We ran DFT-PBEsol on orthorhombic Pt₅PdSi₃ [Amm2] and found that its cell volume V (Z = 2) is 256.5 Å³.
When cubic BaZnFeH₆ [F-43m] is calculated with SevenNet-0 (machine-learned potential), the cell volume V is 397.2 Å³, the number of atoms in the cell is 36 and the volume per atom is 11.03 Å³.